formula & symmetry & functional & result \\
\hline
VCrF$_5$ & C2/c & r²SCAN+U and HSE06 & static dielectric constant 6.6 \\
Cu$_3$O$_2$Cl$_2$ & P-1 & r²SCAN+rVV10 & mean electron effective mass 2.10 electron masses \\